DFT results

Compound & Symmetry & Case & Functional & Remark & Result \\
\hline
FeCoGe2 & P-31m & - & r2SCAN & the magnetic order is undecided & largest atomic moment 2.37 μB; magnetisation 0.00 T; size of the spin polarisation at Fermi level 0.00 %; lead of parallel spins over the best other order -1 meV per magnetic atom \\
Na$_3$PO$_4$·3H$_2$O & #146 & - & r²SCAN shifted to the HSE06 gap & - & onset of direct absorption at 1 per μm 7.75 eV; theoretical onset above band gap 1.15 eV; onset of direct absorption at 10 per μm 8.20 eV; direct absorption at 589 nm 0.00 per μm; efficiency of an ideal solar cell 0.5 μm thick by direct absorption 0.0 % \\
Ca$_3$IrC$_3$N$_3$ & #176 & - & HSE06 & - & theoretical least direct gap 1.78 eV; theoretical band gap with spin-orbit coupling 1.44 eV; theoretical least direct gap with spin-orbit coupling 1.79 eV \\
IrMgSc$_2$ & #123 & - & r2SCAN & - & wavelength (dip in reflectance) 420 nm; reflectance (dip in reflectance) 35 % \\
V5Si & Cmmm & at 3 GPa & HISS & - & density of states within about 0.2 eV of the Fermi level 0.474 states/eV per atom \\
Zn$_3$Ni$_3$Ge & #166 & - & r2SCAN & - & electrons per atom (filled shells, Ge 4p) 3.4; band centre from the Fermi level (filled shells, Ge 4p) -4.42 eV \\
α-alumina & - & C-on-O substitution next to a Si-on-Al substitution & PBE0 & C_O–Si_Al(+5) has rearranged away from the named sites; C_O–Si_Al(+5) may not be converged; the host may rearrange around C_O–Si_Al(+5); C_O(+4) may not be converged & binding energy (positive if they attract) (C_O(+4) + Si_Al(+1) → C_O–Si_Al(+5)) -0.88 eV \\
Ca4AuSn3 & P4/mmm & - & r2SCAN & - & nearest neighbours (Ca–Au) 3.11 Å; nearest neighbours (Ca–Sn) 3.33 Å \\
Ba2SeS & R-3m & (21-34) surface, ending in Ba2SeS over Ba2SeS & r²SCAN+rVV10 & - & outer atoms move out from slab middle (Ba) -0.11 Å; outer atoms move out from slab middle (Se) 0.00 Å; outer atoms move out from slab middle (S) -0.16 Å \\
Zr2Rh4Pt2B & I4/mmm & - & r2SCAN & - & states at Fermi level with spin-orbit coupling 0.55 per eV per atom; cohesive energy with spin-orbit coupling 6.36 eV/atom \\
PtSi$_3$As$_2$ & #1 & C-on-As substitution, 1a (0.94, 0.56, 0.59), allowed μ$_i$ giving the lowest defect ΔH$_f$ & r²SCAN with HSE06 band edges & - & formation energy with Fermi level at valence band top (charge 0) 2.47 eV; formation energy with Fermi level at valence band top (charge -1) 2.48 eV \\
Hf$_2$KSbS$_6$ & #12 & temperature: 600, bands: hse06, carriers: electrons, doping: 21 & phonons at Γ and the response to a field (r²SCAN+rVV10) & - & static permittivity, as AMSET was given it 21.1; polar phonon's effective energy 32 meV \\
C$_6$H$_7$Br$_2$N & #14 & - & r²SCAN+rVV10 & - & field gradient Vzz (N) 1.97 ×10²¹ V/m²; field gradient's asymmetry (N) 0.49; quadrupole coupling size (N) 0.975 MHz; highest NQR line (N) 0.850 MHz \\
AlAuPd$_5$ & #123 & - & r2SCAN & - & absorption of a small sphere in water (400 to 700 nm) 20 μm²/μm³; absorption of a small sphere in water (700 to 1350 nm) 5.2 μm²/μm³ \\
CHBr3 & P63 & at 8 GPa & HSE06+BSE & - & binding energy of the lowest direct exciton 0.704 eV; energy of the lowest bright exciton 4.112 eV; refractive index at 589 nm with excitons 2.296 \\
PtYLaGe & #38 & - & r2SCAN & - & theoretical band gap 0.00 eV \\